First-principles data

Task: estimate the PBEsol result for Ta5W4 (No. 164).
Answer: volumetric mass density 18.16 g/cm3, mean NN distance 2.731 angstrom, a 4.561 angstrom, c-axis length 8.328 angstrom and average Ta-site bond length (8 nearest neighbors) 2.797 angstrom

Q: What does r2SCAN give for HfOSe (No. 198)?
A: The low-frequency dielectric constant is 17.

Task: estimate the r2SCAN+U result for SrCoF4 (No. 140).
Answer: ΔE to next VB (same spin) 0.15 eV

Q: What does r2SCAN+rVV10 give for TiAl (110) deposited on tetragonal BaTiO3 (100)?
A: The shortest distance across the interface is 1.95 angstrom and the interfacial dipole shift is -0.15 eV.

Task: estimate the r2SCAN+rVV10 with HSE06 band edges result for antimony-site carbon in Al4SbAs3 (No. 215) (under the most favorable growth conditions for the defect).
Answer: formation energy at the VBM for charge state 0 1.59 eV and formation energy at the VBM for charge state -1 1.67 eV

Q: What does r2SCAN give for D022 tantalum trialuminide (No. 139)?
A: The volumetric mass density is 6.95 g/cm3, the energy relative to competing phases is -119 meV/atom, the cohesive energy per atom is 5.05 eV/atom and the total DOS at the Fermi energy is 0.16 per eV per atom.
When it is measured, the density is 7.02 g/cm³ (298 K) and the cohesive energy is 4.79 eV per atom (DO22, derived from heat of formation).

Task: estimate the r2SCAN+U+rVV10 result for Rb2MoBrCl6 (P1).
Answer: magnetic moment on the molybdenum atom 1.27 μ_B and magnetic moment on the bromine atom -0.39 μ_B

Q: What does r2SCAN+rVV10 with HSE06 band edges give for SrTiO3 (110) deposited on InGaO3 (11-20)?
A: The barrier height for holes going from the film to the substrate is 0.76 eV and the barrier height for electrons going from the substrate to the film is 0.80 eV.

Task: estimate the r2SCAN result for Zr2Rh2In (No. 127).
Answer: ρλ along the worst axis 15.0 ×10⁻¹⁶ Ω m²

Q: What does r2SCAN give for Y2PtAgGa4 (Amm2)?
A: The N(EF) with SOC is 0.26 per eV per atom.

Q: What does LDA give for Rh5Co (No. 10) (↑↑↓ spin order)?
A: The highest spin moment of any atom is 1.598 μ_B and the energy relative to the state initialized with parallel spins is 4.334 meV per Co atom.

Q: What does BLYP give for FeSb2O4 (P42/mbc)?
A: The E_f is -1.2 eV/atom.